Crystal & Symmetry & Functional & Result \\
\hline
bcc niobium & - & PBEsol & unit cell volume 35.43 Å³; number of atoms in the cell 2 \\
Li2V4O11 & C2/m & PBE & unit cell volume (34 atoms) 397.2 Å³; volume per atom 11.68 Å³ \\
Cu2ZrS3 & C2/m & PBEsol & unit cell volume 433.2 Å³; number of formula units Z 4 \\
Al10MoTi5 & P4mm, no. 99 & PET-OMat-S (machine-learned potential) & unit cell volume 253.4 Å³; number of atoms in the cell 16 \\
B2 RuZr & - & r2SCAN-L & unit cell volume (Z = 1) 34.98 Å³; volume per atom 17.49 Å³ \\
Mn4LuGeP & Pmn21, no. 31 & r²SCAN & unit cell volume (Z = 2) 213.4 Å³; volume per atom 15.24 Å³ \\
ZrGeSi2O8 & Pm, no. 6 & MACE-MPA-0 (machine-learned potential) & unit cell volume 116.0 Å³; number of formula units Z 1; volume per atom 9.663 Å³ \\
Ga2AlTe3 & C2/m & HSE06+D3 & unit cell volume (Z = 4) 749.9 Å³ \\
AuAgLa2O6 & Pm, no. 6 & r²SCAN & unit cell volume (Z = 1) 150.8 Å³; volume per atom 15.08 Å³ \\
Ta4K2O11 & R-3c, no. 167 & r²SCAN & unit cell volume (hexagonal axes, Z = 6) 1264 Å³ \\
CuLaO3 & R-3c, no. 167 & r2SCAN+U & unit cell volume (hexagonal axes, Z = 6) 346.2 Å³ \\
La2Ni2Ga & Immm & r²SCAN & unit cell volume 204.6 Å³; number of formula units Z 2 \\